Ag₅AuSn₂ (space group Pbam) was studied in DFT (r2SCAN), where its unscreened Drude plasma energy equals 7.17 eV, its lowest bare plasma energy over all polarisations equals 7.01 eV, its negative of the ratio of the real to the imaginary part of the permittivity at 633 nm equals 1.3, its solar absorptance of an opaque sample equals 21 %, its T_vis of a 10 nm film equals 32 % and its hyperbolic bandwidth equals 0.00 eV.
Sr₃Rh₂Zn (space group R3̄c) was studied in DFT (r2SCAN), where its CIE 1976 lightness equals 73, its colour parameter a* equals 0.00, its CIELAB b* equals 4 and its colour coordinate C* (CIELAB) equals 4.